Calculated properties

Task: estimate the r²SCAN+rVV10 with HSE06 band edges result for a WSSe/antimonene heterobilayer (remark: this method failed a lab check: barrier for holes).
Answer: valence band offset ΔE$_{v}$ (positive if lower in WSSe) 0.362 eV

Q: What does r²SCAN+rVV10 with HSE06 band edges give for an InOCl/PtSSe heterobilayer (remark: this method failed a lab check: barrier for holes)?
A: The valence band offset ΔE$_{v}$ (positive if lower in InOCl) is 2.68 eV.

Task: estimate the r²SCAN+rVV10 with HSE06 band edges result for PtSeS on PdS2 (remark: this method failed a lab check: barrier for holes).
Answer: valence band offset ΔE$_{v}$ (positive if lower in PtSeS) 0.381 eV